rhombohedral Ti2Zn17 in R-3m, No. 166 by r²SCAN => hull distance 38 meV/atom, crystal binding energy relative to isolated atoms 1.88 eV atom⁻¹, D(E_F) 0.32 per eV per atom, bare linear specific-heat coefficient γ_b 14.4 mJ/(mol K²), D_calc 7.33 g/cm³
hexagonal Sc2HfZn6 in P6/mmm, No. 191 by r²SCAN => hull distance 6 meV/atom, crystal binding energy relative to isolated atoms 2.94 eV atom⁻¹, D(E_F) 0.54 per eV per atom, bare linear specific-heat coefficient γ_b 11.52 mJ/(mol K²), D_calc 7.23 g/cm³, formation energy E_f calculated with spin–orbit coupling (SOC) -0.361 eV atom⁻¹
orthorhombic LaIrAs2 in Cmcm, No. 63 by r²SCAN => hull distance 80 meV/atom, crystal binding energy relative to isolated atoms 5.25 eV atom⁻¹, D(E_F) 0.30 per eV per atom, bare linear specific-heat coefficient γ_b 2.84 mJ/(mol K²), D_calc 9.53 g/cm³, formation energy E_f calculated with spin–orbit coupling (SOC) -1.040 eV atom⁻¹
cubic CaCd3F8 in Pm-3m, No. 221 by PET-OMAD-S (machine-learned potential) => α_V/3 (300 K) 18.09 10⁻⁶/K, Grüneisen coefficient at a temperature of 300 K 1.949, heat capacity at 300 K under constant pressure 277.3 J/(mol K), S_298.15 325.8 J/(mol K)